Computed values

At the r2SCAN level, Rh₅Sn₃ (space group P6₃/mcm, #193) shows a D_calc of 10.33 g/cm3, an energy above the lowest-energy combination of other phases of 115 meV per atom, a cohesion energy of 4.91 eV/atom and a DOS at the Fermi level of 0.75 per eV per atom.

At the r2SCAN level, NaMoF₄ (space group P1̄, #2) shows a D_calc of 4.10 g/cm3, an energy above the lowest-energy combination of other phases of 8 meV per atom and a cohesion energy of 4.45 eV/atom.